First-principles data

PET-OMat-S (machine-learned potential) gives scandium tin oxide (Sc$_{2}$Sn$_{2}$O$_{7}$) (Fd-3m, no. 227) a cell volume (88 atoms) of 1067 Å³.